Crystal, Symmetry, Method, Remark, Result
AuMo2Se4, No. 227, N12, not the ground state; doubtful, volume of the conventional unit cell (Z = 8) 1195 Å³; volume per atom 21.34 Å³
Bi2FeBa7O2, No. 139, r2SCAN meta-GGA, -, cell volume (24 atoms) 849.6 Å³
Ni5B2, No. 15, r2SCAN meta-GGA, -, unit-cell volume 253.4 Å³; number of atoms in the cell 28
Rh3ScO6, No. 14, r2SCAN meta-GGA, -, unit-cell volume 868.0 Å³; number of formula units Z 8
NaLi3TiTeSe3, Pnma, r2SCAN+rVV10, -, unit cell volume (Z = 4) 895.0 Å³
La2Pd2SbP, P-6m2, r2SCAN meta-GGA, -, unit-cell volume (6 atoms) 140.7 Å³
Rb3As2Cl9, P-3m1, r2SCAN+rVV10, -, unit cell volume 386.8 Å³; number of atoms in the cell 14; volume per atom 27.63 Å³
In2TeSSe, No. 9, r2SCAN meta-GGA, -, conventional cell volume 707.9 Å³; number of formula units Z 4
W3ZrHf2N6, No. 143, BEEF-vdW, -, unit cell volume (Z = 1) 141.5 Å³
β-tin Ge, I41/amd, rev-vdW-DF2, -, volume of the unit cell (4 atoms) 80.12 Å³
SnZnLa6C2, No. 123, DFT (PBEsol), -, cell volume V (10 atoms) 269.7 Å³; volume per atom 26.97 Å³
PdIr4V5, No. 123, r2SCAN meta-GGA, -, volume of the conventional unit cell (10 atoms) 137.7 Å³
CoFe2Mn2, No. 8, MACE-MPA-0 (machine-learned potential), -, unit-cell volume 108.6 Å³; number of formula units Z 2; volume per atom 10.86 Å³
AlB7N8, No. 38, PBE+D3(BJ), -, conventional cell volume (Z = 2) 306.4 Å³
CuBaAs, No. 109, r2SCAN meta-GGA, -, unit cell volume (12 atoms) 298.8 Å³; volume per atom 24.90 Å³
PtIrNiFe2, No. 8, r2SCAN meta-GGA, -, volume of the unit cell (Z = 2) 131.4 Å³
GaVO4, I-4, PBEsol+U, -, unit cell volume 235.5 Å³; number of atoms in the cell 12
In6Au3Cu2Co, No. 10, DFT (PBE), -, cell volume V (Z = 1) 253.4 Å³
hexagonal WC, No. 187, DFT (PBEsol), -, cell volume 20.64 Å³; number of formula units Z 1
PtTi3B4, No. 47, r2SCAN+SOC, -, volume of the unit cell (8 atoms) 82.02 Å³
WNb5, No. 65, DFT (PBEsol), -, unit cell volume 205.6 Å³; number of atoms in the cell 12
Ni2Co2GdB, No. 35, r2SCAN meta-GGA, -, unit cell volume (24 atoms) 295.2 Å³; volume per atom 12.30 Å³
Al2Cl2I3Br, No. 1, rVV10, -, unit cell volume (8 atoms) 246.5 Å³
GaYOSe2, No. 129, AM05, -, cell volume V (Z = 2) 190.7 Å³